First-principles data

Within vdW-DF3-opt2, Zr4AuCu in Cmmm, No. 65 is found to have a conventional cell volume of 239.9 Å³ and a number of atoms in the cell of 12.
Y2Mn2CoRuGe4 in C222, No. 21 was studied in MACE-MPA-0 (machine-learned potential), where its conventional cell volume (Z = 2) equals 342.0 Å³.
Within PET-OMat-S (machine-learned potential), Co3Ni2 in C2/m, No. 12 is found to have a cell volume V (10 atoms) of 108.0 Å³.
Cd3ZnS2Se2 in Pm, No. 6 was studied in Stillinger-Weber (force field), where its volume of the unit cell equals 199.2 Å³ and its number of formula units Z equals 1.
Within r2SCAN+U, Fe2O3 in C2/c, No. 15 is found to have a conventional cell volume (Z = 8) of 426.4 Å³ and a volume per atom of 10.66 Å³.
Within r2SCAN meta-GGA, AuPd2AgSn2 in P3m1 is found to have a unit cell volume (Z = 1) of 108.2 Å³.
Within rSCAN, TiOs2Sn in Fm-3m, No. 225 is found to have a volume of the unit cell of 249.2 Å³ and a number of atoms in the cell of 16.
Co6Zn3Si2Ge in Cmmm, No. 65 was studied in rMS-RPBEl, where its volume of the conventional unit cell equals 267.3 Å³, its number of formula units Z equals 2 and its volume per atom equals 11.14 Å³.
Ba2NbSnO6 in P4/mmm was studied in MACE-MPA-0 (machine-learned potential), where its unit cell volume equals 147.7 Å³, its number of formula units Z equals 1 and its volume per atom equals 14.77 Å³.
Within DFT (PBEsol), W3GaC2 in P63/mmc, No. 194 is found to have a cell volume V of 146.6 Å³ and a number of formula units Z of 2.
TaNb2Te5 in C2/m, No. 12 was studied in r2SCAN+rVV10, where its unit cell volume (Z = 4) equals 862.7 Å³.
ScAlN2 in P4/mmm, No. 123 was studied in PET-OMat-S (machine-learned potential), where its conventional cell volume (4 atoms) equals 40.83 Å³ and its volume per atom equals 10.21 Å³.
Within DFT (PBE), La2HfN2Te2 in P-6m2, No. 187 is found to have a unit cell volume (7 atoms) of 163.2 Å³.
Within r2SCAN meta-GGA, WMo3 in Immm, No. 71 is found to have a conventional cell volume (8 atoms) of 125.7 Å³.
Within r2SCAN meta-GGA, tetragonal CsN3 is found to have a unit-cell volume (Z = 4) of 349.6 Å³.
Within DFT (PBE), Mg2AuIn in Pmm2, No. 25 is found to have a unit-cell volume (4 atoms) of 84.52 Å³.
Within DFT-LDA, Ti3TaN in Pm-3m, No. 221 is found to have a volume of the conventional unit cell (5 atoms) of 68.67 Å³.
LiNbO2 in P63/mmc, No. 194 was studied in DFT (PBEsol), where its unit cell volume (8 atoms) equals 75.27 Å³.
Mg2SiS4 in Fd-3m was studied in r2SCAN meta-GGA, where its unit-cell volume equals 1051 Å³ and its number of atoms in the cell equals 56.
Sr2ScNbO6 in Fm-3m, No. 225 was studied in r2SCAN meta-GGA, where its unit-cell volume equals 530.0 Å³ and its number of atoms in the cell equals 40.
Within DFT (PBE), Zn5Se2Te3 in I-4m2, No. 119 is found to have a cell volume of 540.9 Å³ and a number of formula units Z of 2.
SnSSe in P-3m1 was studied in DFT-LDA, where its cell volume equals 137.8 Å³ and its number of atoms in the cell equals 6.
Within r2SCAN meta-GGA, HfTa2Nb2 in C2/m, No. 12 is found to have a cell volume (10 atoms) of 188.0 Å³.
Within r2SCAN meta-GGA, TaPd2Ge3 in Pnma is found to have a unit-cell volume of 403.4 Å³ and a number of atoms in the cell of 24.
Within r2SCAN+U, ZnV3O8 in Iba2, No. 45 is found to have a unit-cell volume of 1183 Å³ and a number of atoms in the cell of 96.
Within r2SCAN+rVV10, K2Mg(CO3)2 in R-3m is found to have a cell volume (hexagonal axes) of 387.1 Å³, a number of atoms in the cell of 33 and a volume per atom of 11.73 Å³.
SrAg2SiS4 in I222, No. 23 was studied in HSE06 hybrid DFT, where its cell volume (16 atoms) equals 354.9 Å³ and its volume per atom equals 22.18 Å³.
Na2Si3O7 in Aem2, No. 39 was studied in r2SCAN meta-GGA, where its conventional cell volume (Z = 4) equals 672.5 Å³.
Within r2SCAN+D3(BJ), LaSeCl in Pmmn, No. 59 is found to have a volume of the conventional unit cell (6 atoms) of 175.9 Å³.
RuPd2NiGe2 in P-4m2, No. 115 was studied in SOGGA, where its unit cell volume equals 83.77 Å³, its number of formula units Z equals 1 and its volume per atom equals 13.96 Å³.
Within r2SCAN meta-GGA, MnCuGa in Imma, No. 74 is found to have a unit cell volume (12 atoms) of 166.1 Å³.
Mg2ScZrAu2In2 in P-4m2, No. 115 was studied in vdW-DF3-opt2, where its unit-cell volume (Z = 1) equals 159.3 Å³.